First-principles data

We ran r2SCAN with HSE06 band edges on Sb on Te's site in V2Te2O9 [P21/c] (site 4e at 0.46 0.22 0.56, in the growth that favours it most) and found that its formation energy with Fermi level in mid gap is 1.18 eV.
When Ni5ZnB2 [Immm] is calculated with DFT-r2SCAN, the unscreened plasma energy of free electrons is 4.19 eV, the least unscreened plasma energy over polarisations is 3.29 eV, the lowest plasmon is 9.42 eV, the plasmonic quality −ε1/ε2 at 633 nm is 0.35, the sunlight absorbed by an opaque piece is 38 % and the daylight through a 10 nm film is 29 %.
We ran HSE06+D3 on HfSnS3 [Pnma] and found that its electronic permittivity is 8.25, its lowest optical vibration at Γ is 33 cm⁻¹ and its highest vibration at Γ, with the longitudinal shift is 350 cm⁻¹.
When Y2CuB2 [Cmmm] is calculated with DFT-r2SCAN, the states at the Fermi level per eV per atom of its element (Y 4d) is 0.87, the states at the Fermi level per eV per atom of its element (Cu 3d) is 0.11 and the states at the Fermi level per eV per atom of its element (B 2p) is 0.37.
When CsKLi₂Se₂ [P4mm, No. 99] is calculated with DFT-HSE06 (remark: doubtful: it includes the strain energy of another functional's geometry), the energy of formation is -1.31 eV per atom.
When dhcp La [P6₃/mmc, No. 194] is calculated with vdW-DF3-opt2, the net moment is 0.00 μB per atom.
When a (010)-oriented surface of GeTi₃ [Cmcm, No. 63] (t_film = 9.1 Å) is calculated with DFT-PBEsol, the work function is 4.53 eV.
When IrRuSc₂ [P4/mmm, No. 123] is calculated with DFT-r2SCAN, the Drude plasma energy (mean over directions) is 6.274 eV, the Drude plasma energy (in the basal plane) is 6.192 eV, the Drude plasma energy (along c) is 6.433 eV, the resistivity times mean free path, ρλ (mean over directions) is 9.892 10⁻¹⁶ Ω m², the resistivity times mean free path, ρλ (in the basal plane) is 9.856 10⁻¹⁶ Ω m² and the resistivity times mean free path, ρλ (along c) is 9.964 10⁻¹⁶ Ω m².
When CuNi₂Sn [Amm2, No. 38] (cell parameters taken from Ni₂AgSn) is calculated with SCAN, the density of states within about 0.2 eV of the Fermi level is 0.700 states/eV per atom.
We ran DFT-r2SCAN on CuO₆RhSr₂ [I4/m, No. 87] and found that its mean phonon frequency is 287 cm-1, its Debye temperature of the mean phonon frequency is 551 K, its widest phonon gap is 0 cm-1, its zero point energy is 53.4 meV/atom and its isochoric specific heat at 298 K is 0.475 J/(g K).
We ran r2SCAN+rVV10 on As₂GaK₂Na [Ibam, No. 72] and found that its energy above hull is 0.0 meV/atom, its cohesive energy is 2.67 eV/atom and its density is 3.32 g/cm³. In the lab, it shows a density of 3.25 g/cm³ (X-ray density).
When Ag₂Br₄InNa [P2/m, No. 10] is calculated with DFT-r2SCAN, the energy of formation is -0.92 eV per atom.